First-principles data

MS-B86bl gives Li2WF6 (P312) (remark: doubtful: it relaxed to a cell whose proportions differ from the given one's by over 8%) a cell volume V (9 atoms) of 109.2 Å³ and a volume per atom of 12.13 Å³. r2SCAN+rVV10 predicts that orthorhombic SiP2 (Pnma) has a cell volume (24 atoms) of 493.4 Å³. r2SCAN+U+rVV10 predicts that lithium dimolybdate (#15) has a cell volume V of 591.8 Å³ and a number of atoms in the cell of 44. SevenNet-l3i5 (machine-learned potential) predicts that LiYHfZrO6 (#82) has a unit cell volume of 263.3 Å³ and a number of formula units Z of 2. DFT (PBEsol) gives BaEuNi4P4 (C2/m) a cell volume V (Z = 2) of 329.7 Å³. PET-OMat-S+D3(BJ) (machine-learned potential) gives HgZn4S4Te (#8) a volume of the unit cell (20 atoms) of 438.9 Å³. DFT-LDA predicts that S (C2221) has a unit-cell volume (8 atoms) of 174.0 Å³. DFT (r2SCAN) predicts that Rb2LiAlH6 (#225) has a cell volume of 525.4 Å³, a number of atoms in the cell of 40 and a volume per atom of 13.14 Å³. DFT (PBEsol) predicts that Be2Zn2Te3S (#6) has a unit-cell volume (8 atoms) of 180.1 Å³. DFT (r2SCAN) predicts that ScHfPd6 (#123) has a cell volume V (8 atoms) of 125.8 Å³. rev-vdW-DF2 gives Sn2TeI2 (#166) a cell volume V (hexagonal axes) of 562.0 Å³ and a number of formula units Z of 3. MACE-MPA-0 (machine-learned potential) gives VGaP (#189) a cell volume (9 atoms) of 128.0 Å³. DFT (r2SCAN) predicts that CdRh2S4 (#227) has a cell volume V (56 atoms) of 1061 Å³ and a volume per atom of 18.95 Å³. DFT-LDA gives YNbC2 (#166) a conventional cell volume (hexagonal axes) of 150.8 Å³ and a number of formula units Z of 3. HSE06+D3 gives ZrSiTe (P4/nmm) a conventional cell volume (6 atoms) of 118.1 Å³. DFT (r2SCAN) gives Cs4(CN)I3 (#8) a volume of the unit cell (Z = 2) of 744.7 Å³. DFT (PBEsol) predicts that BaSrSn2Se6 (#38) has a cell volume V of 520.5 Å³, a number of formula units Z of 2 and a volume per atom of 26.03 Å³. DFT (PBEsol) gives CaIrB (C2/m) a unit-cell volume (Z = 8) of 422.9 Å³. DFT (r2SCAN) gives TiIr7N16 (#1) a unit cell volume of 221.0 Å³ and a number of atoms in the cell of 24. PET-OMAD-S (machine-learned potential) predicts that rock-salt CsF (Fm-3m) has a volume of the unit cell of 210.2 Å³ and a number of formula units Z of 4. MACE-MPA-0 (machine-learned potential) gives MnMoPtNi (#47) a volume of the conventional unit cell of 54.21 Å³, a number of atoms in the cell of 4 and a volume per atom of 13.55 Å³. DFT (r2SCAN) gives CdIn4Sb4S (R3m) a cell volume V (hexagonal axes, 30 atoms) of 1002 Å³. DFT (PBEsol) predicts that InScO3 (#155) has a volume of the unit cell (hexagonal axes, 30 atoms) of 364.6 Å³. DFT (r2SCAN) gives Li2ScTl (#225) a unit cell volume (Z = 4) of 284.8 Å³.